OFR2 predicts that BaRhO₃ (space group P6₃/mmc) has a unit cell volume (Z = 2) of 139.7 Å³.
r²SCAN gives Cu₇Si (space group P6̄m2) a unit cell volume of 91.92 Å³ and a number of formula units Z of 1.
rev-vdW-DF2 gives 1T-CrTe₂ a unit cell volume (3 atoms) of 76.02 Å³ and a volume per atom of 25.34 Å³.
PBEsol gives UFe₆Ge₆ (space group P6/mmm) a unit cell volume (13 atoms) of 174.0 Å³.
r²SCAN predicts that TaNbSn (space group I4mm) has a unit cell volume (6 atoms) of 114.3 Å³.
MACE-MPA-0 (machine-learned potential) gives FeCoNi (space group I4mm) a unit cell volume of 67.69 Å³ and a number of formula units Z of 2.
EAM (force field) gives Mo6Al7 (space group R-3m) (remark: doubtful: it relaxed to a cell whose proportions differ from the given one's by over 8%) a unit cell volume (hexagonal axes) of 633.0 Å³, a number of atoms in the cell of 39 and a volume per atom of 16.23 Å³.
PBEsol gives HfTi₂Zn (space group P4/mmm) a unit cell volume (Z = 1) of 67.06 Å³.